Simulation summary

| compound | symmetry | case | functional | remark | result |
|---|---|---|---|---|---|
| tetragonal RaHAt | P4/nmm | - | r2SCAN+rVV10 | - | energy above the hull (EAH) 0.0 meV atom⁻¹; volumetric mass density 7.49 g/cm3; formation energy with SOC -1.191 eV/atom |
| trigonal Ti3Ni4Ga2 | P-3m1 | - | r2SCAN | - | wavelength of the reflectance dip 630 nm; minimum reflectance of the dip 46 % |
| Sc2GaN3 | Immm | -1.2% biaxial strain in the (001) plane | HSE06 | - | calculated bandgap energy 1.89 eV |
| monoclinic Rb3InBr6 | P21/c | - | r2SCAN+rVV10 shifted to the HSE06 gap | - | direct absorption onset at α = 1 μm⁻¹ 4.28 eV; calculated absorption onset energy minus bandgap 0.19 eV; direct absorption onset at α = 10 μm⁻¹ 4.50 eV; direct-transition absorption coefficient α(589 nm) 0.00 per μm; photovoltaic efficiency limit of a 0.5 μm film from direct optical transitions 0.0 % |
| baddeleyite-type HfO2 | - | Mg–S complex (MgHf–SO) | PBE0 | Mg_Hf–S_O(+6) may not be converged; Mg_Hf–S_O(+4) may not be converged | charge-state transition level (4+/6+) referenced to the VBM 1.07 eV |
| tetragonal Co7Ni8Ga | P4/mmm | - | r2SCAN | - | average volume per atom 10.8 A^3/atom |
| tetragonal LaCeAsO2 | I4mm | - | r2SCAN shifted to the HSE06 gap | - | long-wavelength refractive index 4.27; high-frequency dielectric constant ε_∞ 18.2; refractive index at a wavelength of 589 nm 1.59; zero-frequency electronic birefringence Δn(0) 1.083; birefringence at a wavelength of 589 nm 0.085; direct absorption onset at α = 1 μm⁻¹ 0.56 eV |
| monoclinic Cs3ErO3 | C2/m | - | r2SCAN+rVV10 | - | heat of formation -2.20 eV/atom |
| Rb2NaAl6F21 | C2 | Mg on Na's site | DD-RSH-CAM | further charges may be stable; By its imaginary polar vibration the perfect crystal would distort at 0 K, and these numbers are for the undistorted form | charge-state transition level (-/+) referenced to the VBM 13.52 eV; charge-state transition level (-/+) under the CBM 1.06 eV |
| orthorhombic RhInGa2 | Cmcm | - | r2SCAN | - | elastic shear modulus 45.3 GPa; Young's modulus E 119 GPa; Poisson's ratio (μ) 0.31; volumetric mass density 8.58 g/cm3; bulk modulus 104 GPa; universal anisotropy index (5G_V/G_R + K_V/K_R − 6) 1.7 |
| SrBi2O4 | C2/m | interstitial O | HSE06 | - | PL FWHM (300 K, hole capture, initial charge -1) 0.64 eV |
| tetragonal Ag5GaCl8 | I-4 | - | r2SCAN | - | r2SCAN band gap without spin-orbit coupling 2.07 eV |